Computed values

Bi1 In2 S1 Se3 (C2/m) | SevenNet-0 (machine-learned potential) | volume of the unit cell 822.6 Å³ | number of formula units Z 4
Ag1 F6 Ni3 O2 (P3̄m1) | r2SCAN+U | unit cell volume 149.6 Å³ | number of atoms in the cell 12
N2 O1 Ti2 (Cmc2₁) | PBEsol | unit cell volume 324.7 Å³ | number of atoms in the cell 20
Sn2Ge5Te2I10 (P-3m1) | r2SCAN+rVV10 | unit-cell volume (Z = 1) 667.7 Å³
platinum monosilicide (Pmmn) | PBEsol | cell volume V 57.30 Å³ | number of formula units Z 2
HfTiAg (P4/nmm) | HSE03 | conventional cell volume 113.2 Å³ | number of atoms in the cell 6
Hf1 N3 Nb1 Ta1 (Imm2) | PBEsol | volume of the unit cell 129.7 Å³ | number of atoms in the cell 12
O6 Sc3 Y1 (Ia3̄) | HSE06 | unit cell volume (Z = 8) 1006 Å³
AgNaCdSiS4 (I-4) | Hartree-Fock | unit cell volume 407.6 Å³ | number of atoms in the cell 16
Cr1 Rh1 Sn2 (P2₁) | r2SCAN | cell volume V (8 atoms) 145.0 Å³
As1 B4 P3 (P3m1) | r2SCAN+rVV10 | conventional cell volume 96.88 Å³ | number of atoms in the cell 8 | volume per atom 12.11 Å³
Pd8 Rh1 (I4/mmm) | r2SCAN | unit-cell volume 266.1 Å³ | number of atoms in the cell 18
In2 Pd1 (I4/mcm) | r2SCAN+D3(BJ) | volume of the conventional unit cell 241.7 Å³ | number of formula units Z 4
zirconium(IV) silicate (I4₁/amd) | SCAN | volume of the unit cell 261.9 Å³ | number of atoms in the cell 24
Ag2HgGeS2Te2 (Fmm2) | LDA | volume of the conventional unit cell 833.2 Å³ | number of atoms in the cell 32
Ta2TiMo9 (Immm) | PET-OMat-S (machine-learned potential) | volume of the unit cell 386.5 Å³ | number of atoms in the cell 24